DFT results

When PMCA Cu2ZnSnS4 is calculated with r²SCAN+SOC (remark: The undoped crystal's own electrons and holes change the coefficient by 10 μV/K or more up to 10¹⁸ per cm³ at 300 K, up to 10²⁰ at 600 K and up to 10²⁰ at 900 K, and the second set's often at heavier doping and lower temperature too. Those values, of which some even have their sign reversed, hang on the gap, and on giving electrons and holes the same relaxation time. r2SCAN usually makes a gap too narrow. HSE06 gives these bands a gap of 0.98 eV), the undoped thermopower S at room temperature with relaxation time inversely proportional to the DOS is -334 uV/K, the undoped thermopower S at 600 K with relaxation time inversely proportional to the DOS is -203 uV/K and the undoped thermopower S at 900 K with relaxation time inversely proportional to the DOS is -156 uV/K.
We ran HSE06+SOC on PdPS (space group #60) and found that its undoped thermopower S at 900 K with relaxation time inversely proportional to the DOS is -777 uV/K.
When YAuPb (space group F-43m) is calculated with r²SCAN+SOC (remark: The undoped crystal's own electrons and holes change the coefficient by 10 μV/K or more up to 10²⁰ per cm³ at 300 K, up to 10²⁰ at 600 K and up to 10²⁰ at 900 K, and the second set's often at heavier doping and lower temperature too. Those values, of which some even have their sign reversed, hang on the overlap, and on giving electrons and holes the same relaxation time. r2SCAN can close a real gap. HSE06 gives these bands no gap), the undoped thermopower S at room temperature with relaxation time inversely proportional to the DOS is 55 uV/K, the undoped thermopower S at 600 K with relaxation time inversely proportional to the DOS is 41 uV/K and the undoped thermopower S at 900 K with relaxation time inversely proportional to the DOS is 30 uV/K.
We ran HSE06+SOC on CaMgSi (space group #62) and found that its undoped thermopower S at room temperature with relaxation time inversely proportional to the DOS is 413 uV/K, its undoped thermopower S at 600 K with relaxation time inversely proportional to the DOS is 202 uV/K and its undoped thermopower S at 900 K with relaxation time inversely proportional to the DOS is 125 uV/K.
When HoAgPb (space group #186) is calculated with r²SCAN+SOC (remark: The undoped crystal's own electrons and holes change the coefficient by 10 μV/K or more up to 10²⁰ per cm³ at 300 K, up to 10²¹ at 600 K and up to 10²¹ at 900 K, and the second set's often at heavier doping and lower temperature too. Those values, of which some even have their sign reversed, hang on the overlap, and on giving electrons and holes the same relaxation time. r2SCAN can close a real gap), the undoped thermopower S at room temperature with relaxation time inversely proportional to the DOS is 2 uV/K, the undoped thermopower S at 600 K with relaxation time inversely proportional to the DOS is 6 uV/K and the undoped thermopower S at 900 K with relaxation time inversely proportional to the DOS is 9 uV/K.
When ZnIn4P4S (space group #160) is calculated with r²SCAN+SOC (remark: The undoped crystal's own electrons and holes change the coefficient by 10 μV/K or more up to 10¹⁸ per cm³ at 900 K, and the second set's often at heavier doping and lower temperature too. Those values hang on the gap, and on giving electrons and holes the same relaxation time. r2SCAN usually makes a gap too narrow. HSE06 gives these bands a gap of 1.36 eV), the undoped thermopower S at 600 K with relaxation time inversely proportional to the DOS is -821 uV/K and the undoped thermopower S at 900 K with relaxation time inversely proportional to the DOS is -546 uV/K.
When InSbS (space group C2/m) is calculated with HSE06+SOC, the undoped thermopower S at 900 K with relaxation time inversely proportional to the DOS is -679 uV/K.
When FeSbSe (space group #14) is calculated with r²SCAN+SOC (remark: The undoped crystal's own electrons and holes change the coefficient by 10 μV/K or more up to 10¹⁹ per cm³ at 600 K and up to 10²⁰ at 900 K, and the second set's often at heavier doping and lower temperature too. Those values, of which some even have their sign reversed, hang on the gap, and on giving electrons and holes the same relaxation time. r2SCAN usually makes a gap too narrow), the undoped thermopower S at 600 K with relaxation time inversely proportional to the DOS is 131 uV/K and the undoped thermopower S at 900 K with relaxation time inversely proportional to the DOS is -109 uV/K.
When AlB2-type ZrB2 is calculated with HSE06+SOC, the undoped thermopower S at room temperature with relaxation time inversely proportional to the DOS is -1 uV/K, the undoped thermopower S at 600 K with relaxation time inversely proportional to the DOS is -2 uV/K and the undoped thermopower S at 900 K with relaxation time inversely proportional to the DOS is -4 uV/K.
When Ca3BiSb (space group #59) is calculated with r²SCAN+SOC (remark: The undoped crystal's own electrons and holes change the coefficient by 10 μV/K or more up to 10¹⁸ per cm³ at 600 K and up to 10¹⁹ at 900 K, and the second set's often at heavier doping and lower temperature too. Those values hang on the gap, and on giving electrons and holes the same relaxation time. r2SCAN usually makes a gap too narrow), the undoped thermopower S at 600 K with relaxation time inversely proportional to the DOS is 513 uV/K and the undoped thermopower S at 900 K with relaxation time inversely proportional to the DOS is 310 uV/K.
We ran r²SCAN+SOC on Mg3Nb6O11 (space group #164) (remark: The undoped crystal's own electrons and holes change the coefficient by 10 μV/K or more up to 10¹⁹ per cm³ at 600 K and up to 10²⁰ at 900 K, and the second set's often at heavier doping and lower temperature too. Those values, of which some even have their sign reversed, hang on the gap, and on giving electrons and holes the same relaxation time. r2SCAN usually makes a gap too narrow. HSE06 gives these bands a gap of 1.20 eV) and found that its undoped thermopower S at room temperature with relaxation time inversely proportional to the DOS is -39 uV/K, its undoped thermopower S at 600 K with relaxation time inversely proportional to the DOS is -93 uV/K and its undoped thermopower S at 900 K with relaxation time inversely proportional to the DOS is -104 uV/K.
We ran r²SCAN+SOC on Na2PdP2O7 (space group #15) (remark: The holes are so heavy that they may hop rather than move in bands, which the calculation assumes) and found that its undoped thermopower S at 900 K with relaxation time inversely proportional to the DOS is -47 uV/K.